Computed values

[r2SCAN] Hf₂V₃Pt (R3̄m): interband ε2 (3 eV) = 15, interband ε2 (5 eV) = 8.6
[PBEsol] Sc₇Ti₄N₁₂ (P1̄), (11̄0) facet: work function = 3.72 eV
[r2SCAN] Mg₆Au₁₀Zn (P3̄1m): reflectance (450 nm) = 75 %, reflectance (550 nm) = 79 %, reflectance (633 nm) = 83 %, reflectance (650 nm) = 84 %
[r2SCAN] PdInTeO6 (P42nm): log moment slope with log volume = -0.51, hydrostatic bulk modulus = 171 GPa
[r2SCAN + spin-orbit coupling] AgNO₂ (Imm2) (remark: The undoped crystal's own electrons and holes change the coefficient by 10 μV/K or more up to 10¹⁸ per cm³ at 900 K, and the second set's often at heavier doping and lower temperature too. Those values hang on the gap, and on giving electrons and holes the same relaxation time. r2SCAN usually makes a gap too narrow. HSE06 gives these bands a gap of 2.65 eV): undoped Seebeck coefficient (900 K) = 100 μV/K
[r2SCAN+rVV10] orthorhombic SrHfO₃(001)/cubic AlAs(110) junction: work of separation = 1.86 J/m², shortest distance across = 1.78 Å, interface dipole = -1.62 eV
[r2SCAN] Hf₄RhN₂ (Cmcm): energy of formation = -1.41 eV/atom
[r2SCAN] Mg2Pt4ZnSi3 (P-4m2): interband ε2 (3 eV) = 7.5, interband ε2 (5 eV) = 7.0
[r2SCAN] NaLiSc2S4 (P3m1), 2 + 2 superlattice: volume = 19.3 Å³/atom
[r2SCAN] V₂Pd₈In (C2/m): mean Bader basin volume (V) = 10.3 Å³, mean Bader basin volume (Pd) = 16.4 Å³, mean Bader basin volume (In) = 14.7 Å³
[r2SCAN+rVV10] Cs4USe5 (I4), at 300 K: lattice thermal conductivity within one 100 nm grain (a) = 0.37 W/(m K), lattice thermal conductivity within one 100 nm grain (b) = 0.37 W/(m K), lattice thermal conductivity within one 100 nm grain (c) = 0.59 W/(m K)
[Boltzmann equation in PET-MAD, on a structure that the potential relaxed and DFT didn't, with Lu's mass set to 138.9] LaLuSc2O6 (Pmc21), temperature: 300, mass of: Lu, mass: 138.9: lattice thermal conductivity in its best direction at 300 K by the Boltzmann equation in a learned potential, with one element's mass changed = 2.32 W/(m K), lattice thermal conductivity in its worst direction at 300 K by the Boltzmann equation in a learned potential, with one element's mass changed = 1.58 W/(m K), ratio of the best direction's lattice thermal conductivity to the worst's at 300 K by the Boltzmann equation in a learned potential, with one element's mass changed = 1.47, mean lattice thermal conductivity with one isotope of each element at 300 K by the Boltzmann equation in a learned potential, with one element's mass changed = 1.90 W/(m K)